Calculated properties

| compound | symmetry | functional | result |
|---|---|---|---|
| Rb5Br4Cl | I4/mmm | r2SCAN+rVV10 | formation energy relative to the convex hull 8 meV atom⁻¹; atomization energy per atom 3.18 eV/atom; density 3.32 g/cm^3 |
| Ba12RhAu5 | C2/m | r2SCAN+rVV10 | Ba 5d contribution to N(EF) in states per eV per Ba atom 0.76; Rh 4d contribution to N(EF) in states per eV per Rh atom 0.11; Au 5d contribution to N(EF) in states per eV per Au atom 0.022 |